formula, space group, case, method, remark, conduction-band effective mass [m_0]
Mo4 S1 Se6 Te1, Cm, -, TASK, -, 0.66
La3MnFeS7, P63, -, r2SCAN, -, 45.00
Ge1 I2 La2, P-3m1, "two-dimensional structure, 3-layer stack", rVV10, -, 0.25
As2 Cd1 K4, R-3m, -, r2SCAN, -, 0.26
Ca2MnO3, Immm, -, r2SCAN+U, -, 0.49
Tl3PrNd2Se6, C2/m, -, r2SCAN+rVV10, -, 0.71
Y3LuS4Te2, C2, -, HLE17, doubtful, 0.94
Mg3 Se1 Te3 Zn1, P3m1, -, MS2, -, 0.17
Ga1 Nb4 Se2 Te6, Imm2, -, r2SCAN+rVV10, -, 0.91
yttrium oxide iodide, P4/nmm, -, r2SCAN+rVV10, -, 1.80
Br2 Cl1 Cs1 Pb1, Cmc21, -, PBEsol, -, 0.58
Cl6 Rb1 Ti1 Tl2, P-1, -, r2SCAN+U+rVV10, -, 5.30
Ba1 Na2 P2 Sr1, P-4m2, -, N12, -, 0.23
Hg1 Mg2 Te4 Zn1, I-42m, -, PBEsol+U, -, 0.10
Ca2 O6 Tc1 Y1, P21/c, -, r2SCAN, -, 4.90
Ag1 H2 I4 Rb1, I222, -, PBEsol+D3, -, 0.30
Np1 Rb2 S6 Sc2, C2/m, -, r2SCAN+rVV10, -, 4.40
H1 In1 S1, P-1, -, LDA, -, 0.27
C32H30O8S2, P-1, at 1.5 GPa, LDA, doubtful, 3.59
Be1 Cl6 Ge1 K1 Na1, R3, "(0001) biaxial strain, ε = +2%", r2SCAN, doubtful, 1.55
Fr3KBr4, Cmmm, -3% uniaxial strain along [010], v2-sregTM, -, 0.36
Br1 Cl5 Cs2 Sn2, Cm, -, LDA, -, 0.91
Ge2 Sr1 Te3, P-3m1, -, HSE06, -, 0.21
B7 I1 Ni3 O13, F-43c, -, r2SCAN+U, -, 15.00